r2SCAN+U+rVV10 gives F8MoSn2 [P-1, #2] an average phonon frequency of the Sn atoms of 113 1/cm, an average phonon frequency of the Mo atoms of 255 1/cm and an average phonon frequency of the F atoms of 270 1/cm.

r2SCAN and r2SCAN+rVV10 predicts that AgAlHg2Te4 [I-42m, #121] has a static εr of 17.

r2SCAN gives Ag2InPtSc4 [R-3m, #166] an electric field gradient (EFG) Vzz at silver nuclei of 0.41 ×10²¹ V/m², an EFG asymmetry (Ag) of 0.00, an electric field gradient (EFG) Vzz at indium nuclei of -4.53 ×10²¹ V/m², an EFG asymmetry (In) of 0.00, an absolute value of eQV_zz/h at the indium nucleus of 84.6 MHz and a highest NQR transition frequency for In of 14.1 MHz.

r2SCAN+rVV10 gives Ir2Sn2Zn [P-3m1, #164] an E_f of -0.2 eV per atom.

r2SCAN gives the (001) CaP4 surface [P21/c, #14] (outermost layer half a plane of Ca, subsurface P, from the bulk band edges) a surface electron affinity (EA) of 3.0 eV.

PBEsol predicts that LaO3Y [P3m1, #156] (-2.25% isotropic strain within the (0001) plane) has a lowest Γ-point phonon frequency excluding acoustic modes (imaginary reported as negative) of 119.1 1/cm, an average κL at 300 K of 5.396 W/m-K, a phonon thermal conductivity κph in the plane normal to c at 300 K of 5.398 W/m-K, a κL along the c axis at 300 K of 5.391 W/m-K and an average κL at 300 K (isotopically pure) of 5.397 W/m-K.

HSE06 + SOC gives Cd0.375Mg0.625Se0.8125Te0.1875/ZnTe on ZnTe(001) a CBM of the second layer relative to the first layer of 0.736 eV, a VBM of the first layer relative to the second layer of -1.030 eV, a computed Eg(first layer) of 2.283 eV and a computed Eg(second layer) of 1.989 eV.

r2SCAN gives Co2MnNPt [P4/mmm, #123] a computed Eg (with SOC) of 0.00 eV.

r2SCAN with HSE06 band edges gives F on O's site in Dy(IO3)3 [P21/c] (site 4e at 0.37 0.66 0.05) a number of unpaired electrons (q = +1) of 0.00, a number of unpaired electrons (q = 0) of 1 and a number of unpaired electrons (q = -1) of 0.00.

optB88-vdW predicts that Mg substituting for Sr in Sr2OsH6 [Fm-3m] (1 in 8) has a computed widest band gap in the vicinity of the Fermi level of 2.514 eV and a computed gap between the highest occupied and lowest unoccupied levels of 2.514 eV.

r2SCAN predicts that GeNb5 [Cmmm, #65] (remark: metallic, and in good metals electrons carry most of the heat) has an electronic contribution to the thermal conductivity at 300 K (Wiedemann–Franz law) of 16 W/m-K, a B/G of 3.58, a longitudinal wave velocity of 5.35 km s⁻¹, a transverse wave speed cT of 2.41 km s⁻¹, a Debye-averaged speed of sound of 2.72 km s⁻¹, a θD of 312 K and a minimum lattice thermal conductivity of 0.84 W/m-K.

HSE06 predicts that CuAlGe2As4 [I-4] has a computed minimum direct energy gap of 0.95 eV, a density of 5.00 g/cm^3 and a decomposition energy ΔEd (compound minus competing phases) of -2 meV atom⁻¹.

r2SCAN with HSE06 band edges gives V_O in ordered AgIn0.5Al0.5O2 [P-3m1, #164] (2d site at (1/3, 2/3, 0.09)) (remark: further charges may be stable) a number of unpaired electrons (q = +1) of 1 and a number of unpaired electrons (q = 0) of 0.00.

r2SCAN+rVV10 predicts that La4N2PSb2 [C2/m, #12] has a nearest-neighbour La–N distance of 2.25 angstrom, a first-neighbor distance r(Sb–Sb) of 2.77 angstrom and a nearest-neighbour La–P distance of 2.93 angstrom.

r2SCAN gives Ga6PdRu5 [Immm, #71] an interband part of Im ε(ω) at a photon energy of 3 eV of 12 and an interband part of Im ε(ω) at a photon energy of 5 eV of 6.2.

r2SCAN predicts that Hf2RhIr [Cmcm] has a Hf 5d PDOS at EF (states/eV/Hf atom) of 0.24, a Rh 4d PDOS at EF (states/eV/Rh atom) of 0.22 and an Ir 5d PDOS at EF (states/eV/Ir atom) of 0.22.

r2SCAN+rVV10 predicts that a disordered solid solution of Zr0.741Te0.259Se2 [P-3m1, #164] has a ΔE_mix of 10.1 meV atom⁻¹, a regular-solution interaction parameter of 0.158 eV per shared site, a density of 5.44 g/cm^3 and a V/V_Vegard − 1 of 0.8 %.

r2SCAN+U predicts that bixbyite-type Cr2O3 has a μ_0M_s of 1.39 T.

r2SCAN gives B6Co21Sc2 [Fm-3m, #225] a density of 7.92 g/cm^3, an E_coh of 5.15 eV per atom and a density of states at the Fermi energy of 0.83 per eV per atom.

r2SCAN predicts that CaAu2Ge2 [I4/mmm] has an interband part of Im ε(ω) at a photon energy of 0.5 eV of 22, an interband part of Im ε(ω) at a photon energy of 0.75 eV of 19, an interband part of Im ε(ω) at a photon energy of 1 eV of 15, an interband part of Im ε(ω) at a photon energy of 1.25 eV of 9.1, an interband part of Im ε(ω) at a photon energy of 1.5 eV of 7.8 and an interband part of Im ε(ω) at a photon energy of 2 eV of 9.3.

r2SCAN with HSE06 band edges gives P_Si in BaKO7Si2Y [P21/c, #14] (Wyckoff site 4e at 0.33, 0.73, 0.38, growth conditions giving the lowest defect formation energy) a defect formation enthalpy with the Fermi energy at midgap of -0.12 eV.

Experimentally, BaF6Ge (R-3m) has a density of 4.56 g/cm³. r2SCAN predicts that BaF6Ge [R-3, #148] has an energy above the convex hull of 0.0 meV atom⁻¹, an E_coh of 4.77 eV per atom and a density of 4.93 g/cm^3.

r2SCAN+rVV10 gives Pm-3m Ti3AlN (111) on Pnma YAlO3 (110), coincidence cell 2 (remark: this method failed a lab check: work of separation) a W_sep of 2.06 J m⁻².

r2SCAN+D3(BJ) gives Cd2OSe [P3m1, #156] (at 1 GPa) a computed band gap of 0.0 eV.

r2SCAN predicts that Pd6Pt2V [Fmmm, #69] has a worst-axis resistivity scaling figure of merit ρ0 × λ of 10.3 ×10⁻¹⁶ Ω m².

MACE-MPA-0 (machine-learned potential) gives Cu4NaP3 [R-3m, #166] a lowest Γ-point phonon frequency excluding acoustic modes (imaginary reported as negative) of 68.69 1/cm.

r2SCAN predicts that Al8Hf2Pd [P4/mmm, #123] has a mean Hf Bader volume of 17.0 Å3, a mean Pd Bader volume of 32.6 Å3 and a mean Al Bader volume of 14.9 Å3.

r2SCAN gives CuGa5Ti6 [Cmmm, #65] a Drude plasma energy ħΩ_p of 3.55 eV, a Fermi velocity vF (rms) of 3.47 ×10⁵ m/s, an interconnect figure of merit ρλ of 14.5 ×10⁻¹⁶ Ω m², a minimum plasma energy ħω_p of 2.92 eV, a Drude plasma energy (maximum over directions) of 4.00 eV and a ρ × λ (best axis) of 11.8 ×10⁻¹⁶ Ω m².

r2SCAN+U+rVV10 gives Br9Cr2Cs3Rb [P-3m1, #164] a volume per atom of 35 Å^3/atom.

HSE06 gives Cs6P4Tc [P63mc, #186] a largest absolute integrated magnetization in any Tc atomic sphere of 0.37 μ_B.

r2SCAN+D3(BJ) gives ordered Mg0.25Cd0.5Zn0.25Se [Pm, #6] (at 0.5 GPa) a mean high-frequency relative permittivity of 5.718 and a polarization-averaged long-wavelength refractive index of 2.391.

PBEsol gives ordered In0.25Al0.75P [Amm2, #38] (+2% isotropic strain within the (100) plane) (remark: doubtful) a mean high-frequency relative permittivity of 9.026 and a polarization-averaged long-wavelength refractive index of 3.004.